formula	symmetry	case	functional	remark	result
K₂PtBr₄ (potassium tetrabromoplatinate)	P4/mmm	valence-band holes	r²SCAN with spin–orbit coupling	The undoped crystal's own electrons and holes change the coefficient by 10 μV/K or more up to 10¹⁸ per cm³ at 900 K, and the second set's often at heavier doping and lower temperature too. Those values hang on the gap, and on giving electrons and holes the same relaxation time. r2SCAN usually makes a gap too narrow. HSE06 gives these bands a gap of 2.53 eV	Seebeck coefficient at 300 K (doping 1e+18 per cm³) 664 μV/K; Seebeck coefficient at 300 K (doping 1e+19 per cm³) 466 μV/K; Seebeck coefficient at 300 K (doping 1e+20 per cm³) 276 μV/K; Seebeck coefficient at 300 K (doping 1e+21 per cm³) 128 μV/K
Cd₂SiO₄ (cadmium orthosilicate)	I4/mmm	on the lattice of Sr2SiO4	MACE-MPA-0 (machine-learned potential)	without LO-TO splitting	highest zone-center phonon frequency 552 cm-1
Ni₃S	Cmcm	+4.5% biaxial strain in the (001) plane, other dimensions held	r²SCAN	without LO-TO splitting	highest zone-center phonon frequency 362 cm-1
BaPbAu₂As₂	P3̄m1	+0.8% biaxial strain in the (11-20) plane	r²SCAN	-	lattice constant a 4.509 Å; lattice constant c 8.836 Å; density 9.549 g/cm³; mean distance to the nearest neighbour 2.843 Å; shortest distance from Au to its first shell of neighbours 2.602 Å; longest distance from Au to its first shell of neighbours 2.608 Å
Co₃Pd	P4/mmm	-	r²SCAN	-	density of states within about 0.4 eV of the Fermi level 0.790 states/eV per atom; spin polarisation near the Fermi level -64.47 %; largest spin moment on one atom 2.082 μB
Np₃As₄	I4̄3d	-	r²SCAN	-	volume 23.3 Å³/atom
Ca₂Rh	Fm3̄m	-	r²SCAN+D3(BJ)-ATM+SOC	-	density of states within about 0.2 eV of the Fermi level 0.795 states/eV per atom; mean Fermi velocity 3.911 10⁵ m/s
AgZnGaTe3	Cm	Li on Zn's site, in the growth that favours it most	r²SCAN+rVV10 with HSE06 band edges	-	formation energy with Fermi level in mid gap -0.08 eV
4H-SiC–La₀.₇Sc₀.₃O₁.₅ interface	-	-	dielectric-dependent PBE0	a learned potential made the glass	theoretical insulator gap 5.173 eV
CaLa₅Ag₆	Cmmm	-	r²SCAN	-	mean Bader charge (Ca) 1.33 e; mean Bader charge (La) 1.32 e; mean Bader charge (Ag) -1.32 e
YAlSi₂(101̄1)	P3̄m1	10.1 Å film	HSE06	-	work function 4.27 eV
Sr₂NiPd₃Ga₄	P4̄m2	-	r²SCAN	-	reflectance (450 nm) 61 %; reflectance (550 nm) 65 %; reflectance (633 nm) 69 %; reflectance (650 nm) 69 %
KTl	P6₃/mmc	-	r²SCAN	-	theoretical band gap 0.00 eV
NiAg2Zn5	I4/mmm	-	r²SCAN	-	mean Bader basin volume (Ni) 13.4 Å³; mean Bader basin volume (Ag) 17.2 Å³; mean Bader basin volume (Zn) 13.0 Å³
MoW₃NiSi₇	Pmm2	-	optPBE-vdW	-	formation energy 0.21 eV/atom
Ca₃AlSn₂	Pnma	-	r²SCAN	-	energy above hull 49 meV/atom; cohesive energy 3.33 eV/atom; density 3.58 g/cm³; formation energy with spin-orbit coupling -0.609 eV/atom
MoSi₂(110)/Si(001) contact with As dopant atoms on interfacial Si sites	-	0.56×10¹⁴ per cm²	r²SCAN	an idealized interface; this method failed its lab check	shift of the electron barrier (doped less clean) -0.03 eV
BeCdGe₂As₄	I4̄	-	r²SCAN with spin–orbit coupling	The undoped crystal's own electrons and holes change the coefficient by 10 μV/K or more up to 10¹⁸ per cm³ at 600 K and up to 10¹⁹ at 900 K, and the second set's often at heavier doping and lower temperature too. Those values hang on the gap, and on giving electrons and holes the same relaxation time. r2SCAN usually makes a gap too narrow. HSE06 gives these bands a gap of 0.91 eV	undoped Seebeck coefficient (300 K) -205 μV/K; undoped Seebeck coefficient (600 K) -150 μV/K; undoped Seebeck coefficient (900 K) -98 μV/K
MnTcO₃	R3c	-	the RPA on the spins' coupling (on r²SCAN+U's orbitals)	-	lead of parallel spins by the RPA -148 meV per magnetic atom
MnNi₂Pt₉	P4/mmm	-	r²SCAN	-	magnetisation 0.55 T
TaNbAs2	Imm2	-	vdW-DF2	-	shear modulus (Hill average) 75.24 GPa; Young's modulus (Hill average) 190.4 GPa; Poisson's ratio (Hill average) 0.266; longitudinal speed of sound in a polycrystal 5.064 km/s; transverse speed of sound in a polycrystal 2.861 km/s; elastic Debye temperature 354.2 K
ordered Y₃In₀.₅Al₀.₅	P4/mmm	-	r²SCAN	-	mean Bader basin volume (Y) 23.5 Å³; mean Bader basin volume (In) 43.9 Å³; mean Bader basin volume (Al) 41.2 Å³
CoMnO₃	R3	-	MACE-MPA-0 (machine-learned potential)	-	lowest optical phonon at the zone centre (negative if imaginary) 134.3 cm⁻¹
MgBeB₁₄	Imma	-	HSE06	-	theoretical least direct gap 2.19 eV; theoretical band gap with spin-orbit coupling 1.63 eV